{"compound": "GaBiAg2Se4", "space_group": "I-4", "system": "with the lattice vectors of Ag2InGaSe4", "method": "PET-MAD-S 1.6 (machine-learned potential)", "lowest zone-center optical phonon frequency (negative if imaginary) [cm-1]": -40.94}
{"compound": "Mn5BGe3", "space_group": "P63/mcm", "system": "neutral B_Mn defect (8-fold site), 36-atom supercell", "method": "PBEsol+DMFT", "max. long-lived d moment (PM state) [μ_B]": 2.460, "maximum instantaneous local moment of a d shell [μ_B]": 2.930}
{"compound": "CsBiInCl6", "space_group": "F-43m", "method": "r2SCAN", "ρ_calc [g/cc]": 3.56, "energy above the convex hull of competing phases [meV per atom]": 114, "atomization energy per atom [eV/atom]": 2.85, "Fermi-level density of states [per eV per atom]": 0.23}
{"compound": "zeta-Cu10Sb3", "method": "r2SCAN", "electric field gradient (EFG) V_zz at antimony nuclei [×10²¹ V/m²]": 4.49, "asymmetry parameter η of the Sb EFG tensor": 0.80, "magnitude of the Sb quadrupole coupling constant [MHz]": 59.0, "frequency of the uppermost Sb NQR line [MHz]": 16.1}
{"compound": "CsCO", "space_group": "I4/mmm", "method": "r2SCAN", "5p-projected electron count per Cs site in the occupied bands": 5.9, "centre of gravity of the occupied Cs 5p states with respect to the top of the valence band [eV]": -8.75, "2p-projected electron count per C site in the occupied bands": 2.5, "centre of gravity of the occupied C 2p states with respect to the top of the valence band [eV]": -3.69, "2p-projected electron count per O site in the occupied bands": 4.9, "centre of gravity of the occupied O 2p states with respect to the top of the valence band [eV]": -4.60}
{"compound": "Ga2In5N7", "space_group": "I-4m2", "method": "PET-OMat-S (machine-learned potential)", "E_f [eV/atom]": -0.1}
{"compound": "SrB2S4", "space_group": "P21/c", "method": "r2SCAN", "C44 [GPa]": 29.7, "C55 [GPa]": 27.0, "C66 [GPa]": 28.4, "C15 [GPa]": -4.9, "C25 [GPa]": -2.5, "C35 [GPa]": -21.2}
{"compound": "Zn2BaRb2O4", "space_group": "C2/m", "method": "HSE06", "calculated minimum direct band gap [eV]": 3.47, "calculated electronic band gap E_g with SOC included [eV]": 3.26}